First-principles data

Crystal; Symmetry; Functional; Result
CuHFCl; R3m; PET-MAD-S 1.6+D3(BJ) (machine-learned potential); "volume of the unit cell (hexagonal axes) 203.7 Å³; number of formula units Z 3"
ZrCuSiP; P4/nmm; PET-MAD-S 1.6 (machine-learned potential); "volume of the unit cell (Z = 2) 121.8 Å³; volume per atom 15.22 Å³"
zinc-blende aluminium phosphide; -; GFN1-xTB (tight binding); volume of the unit cell (Z = 4) 172.0 Å³
ThZrSe2S2; P2/m; r²SCAN+rVV10; "volume of the unit cell 168.4 Å³; number of atoms in the cell 6"
VN; I4/mmm; DFT-PBE; "volume of the unit cell 34.93 Å³; number of atoms in the cell 4; volume per atom 8.733 Å³"
PtZn4; I4/m; DFT-r2SCAN; "volume of the unit cell (10 atoms) 139.7 Å³; volume per atom 13.97 Å³"
SnCdSeTe; Pmn2_1; DFT (LDA); "volume of the unit cell 208.7 Å³; number of atoms in the cell 8; volume per atom 26.08 Å³"
TiNbSe; P4/nmm; rVV10; "volume of the unit cell 115.4 Å³; number of formula units Z 2"
Ti5As3N; P6_3/mcm; DFT-r2SCAN; "volume of the unit cell 253.1 Å³; number of atoms in the cell 18"
AlB2-type TiB2; P6/mmm; r²SCAN+rVV10; volume of the unit cell (3 atoms) 25.44 Å³
Hf8Ge4Si6SbTe; Amm2; DFT-r2SCAN; volume of the unit cell (Z = 2) 724.4 Å³
MgNi; P4/mmm; DFT-r2SCAN; volume of the unit cell (2 atoms) 27.34 Å³